Computed values

Crystal & Symmetry & Method & Remark & Result \\
\hline
rhombohedral F$_3$SSe$_2$Y$_3$ & R32, no. 155 & WC & - & unit cell volume (hexagonal axes, Z = 3) 465.4 Å³ \\
B1 HLi & - & GGA-PBEsol & - & unit cell volume 62.71 Å³; number of atoms in the cell 8 \\
triclinic C$_{12}$H$_4$I$_4$Se$_2$S$_4$ & P$\bar{1}$, no. 2 & vdW-DF2 & - & unit cell volume 516.3 Å³; number of formula units Z 1 \\
D03 Mn3Ga & Fm-3m & MACE-MPA-0 (machine-learned potential) & not the ground state & unit cell volume (16 atoms) 198.6 Å³ \\
monoclinic TiZr$_5$ & C2/m, no. 12 & GGA-PBEsol & - & unit cell volume 252.6 Å³; number of formula units Z 2; volume per atom 21.05 Å³ \\
cubic CCo$_3$Sc & Pm$\bar{3}$m, no. 221 & r²SCAN & - & unit cell volume (5 atoms) 56.30 Å³ \\
rhombohedral B$_6$LaY$_2$ & R$\bar{3}$m, no. 166 & r²SCAN & - & unit cell volume (hexagonal axes) 349.1 Å³; number of atoms in the cell 27 \\
monoclinic La$_4$PTe$_3$ & C2/m, no. 12 & r²SCAN & - & unit cell volume 520.5 Å³; number of atoms in the cell 16 \\
ReMoPAs3 & Cm & HSE & - & unit cell volume (12 atoms) 189.8 Å³ \\
Li2MoNF5 & P-1 & r²SCAN & - & unit cell volume 240.8 Å³; number of formula units Z 2; volume per atom 13.38 Å³ \\
orthorhombic As$_2$Ga$_5$PSb$_2$ & Imm2, no. 44 & GGA-PBEsol & - & unit cell volume 485.7 Å³; number of formula units Z 2 \\
TiCoZn2 & Fm-3m & MACE-MPA-0 (machine-learned potential) & - & unit cell volume 214.9 Å³; number of atoms in the cell 16 \\
rhombohedral CaI$_6$Pu & R$\bar{3}$, no. 148 & r2SCAN+rVV10 & - & unit cell volume (hexagonal axes) 999.6 Å³; number of atoms in the cell 24; volume per atom 41.65 Å³ \\
orthorhombic AgGd$_2$KS$_4$ & Cmcm, no. 63 & r²SCAN & - & unit cell volume 784.3 Å³; number of atoms in the cell 32; volume per atom 24.51 Å³ \\
tetragonal P$_2$Ru$_2$Y & I4/mmm, no. 139 & r²SCAN & - & unit cell volume 155.8 Å³; number of formula units Z 2 \\
L10 FePd & P4/mmm & r²SCAN & - & unit cell volume (Z = 1) 27.38 Å³ \\
monoclinic BrHIn & C2/m, no. 12 & r²SCAN & - & unit cell volume (12 atoms) 374.0 Å³ \\
tetragonal Ru$_3$Ta$_4$W & P4/mmm, no. 123 & PET-MAD-S 1.6 (machine-learned potential) & - & unit cell volume (Z = 1) 128.3 Å³ \\
tetragonal Al$_7$AuCa$_2$ & P4mm, no. 99 & GGA-PBEsol & - & unit cell volume 201.7 Å³; number of formula units Z 1 \\
TiTcNiAl & F-43m & PET-OMat-S (machine-learned potential) & - & unit cell volume 218.1 Å³; number of atoms in the cell 16 \\
rhombohedral AlIn$_3$O$_6$ & R3, no. 146 & GGA-PBEsol & - & unit cell volume (hexagonal axes, 30 atoms) 346.3 Å³ \\
τ-AlMn & - & r²SCAN & - & unit cell volume 26.91 Å³; number of atoms in the cell 2 \\
SnS & Im-3 & r2SCAN+rVV10 & - & unit cell volume (48 atoms) 1399 Å³ \\
orthorhombic GeS$_3$Sc$_4$ & Cmmm, no. 65 & r²SCAN & - & unit cell volume 297.1 Å³; number of atoms in the cell 16 \\